Computed values

| crystal | space group | method | result |
|---|---|---|---|
| LaSc2Au4Al | R-3m | r2SCAN | energy above the hull (EAH) 83 meV/atom; cohesive energy per atom 4.44 eV/atom; density of states at the Fermi level 0.49 per eV per atom; band-structure Sommerfeld coefficient γ_band 9.12 mJ/(mol K²); D_calc 10.23 g/cm3; SOC-corrected formation energy -0.810 eV/atom |
| Sn2Zn2Ni3 | R3m | r2SCAN | energy above the hull (EAH) 30 meV/atom; cohesive energy per atom 3.53 eV/atom; density of states at the Fermi level 0.47 per eV per atom; band-structure Sommerfeld coefficient γ_band 7.70 mJ/(mol K²); D_calc 8.70 g/cm3; SOC-corrected formation energy -0.186 eV/atom |
| V2CrRh | P4/mmm | r2SCAN | energy above the hull (EAH) 72 meV/atom; cohesive energy per atom 4.79 eV/atom; density of states at the Fermi level 0.80 per eV per atom; band-structure Sommerfeld coefficient γ_band 7.52 mJ/(mol K²); D_calc 7.91 g/cm3 |
| CoEu2BaO5 | Immm | r2SCAN+U | energy above the hull (EAH) 0.0 meV/atom; density of states at the Fermi level 0.44 per eV per atom; band-structure Sommerfeld coefficient γ_band 9.45 mJ/(mol K²); D_calc 7.46 g/cm3 |
| Mg3Pd2Si | C2/m | r2SCAN | energy above the hull (EAH) 110 meV/atom; cohesive energy per atom 3.45 eV/atom; density of states at the Fermi level 0.30 per eV per atom; band-structure Sommerfeld coefficient γ_band 4.26 mJ/(mol K²); D_calc 4.94 g/cm3 |
| Cu3Pt12Fe | P4/mmm | r2SCAN | energy above the hull (EAH) 5 meV/atom; cohesive energy per atom 5.46 eV/atom; density of states at the Fermi level 0.87 per eV per atom; band-structure Sommerfeld coefficient γ_band 32.6 mJ/(mol K²); D_calc 18.54 g/cm3; SOC-corrected formation energy -0.162 eV/atom |
| Au11CuLa | C2/m | r2SCAN | energy above the hull (EAH) 12 meV/atom; cohesive energy per atom 3.76 eV/atom; density of states at the Fermi level 0.29 per eV per atom; band-structure Sommerfeld coefficient γ_band 8.7 mJ/(mol K²); D_calc 16.11 g/cm3; SOC-corrected formation energy -0.262 eV/atom |
| HfPu3Rb4Te8 | R-3m | r2SCAN+rVV10 | energy above the hull (EAH) 5 meV/atom; cohesive energy per atom 3.93 eV/atom; density of states at the Fermi level 0.54 per eV per atom; band-structure Sommerfeld coefficient γ_band 20.2 mJ/(mol K²); D_calc 6.32 g/cm3; SOC-corrected formation energy -1.326 eV/atom |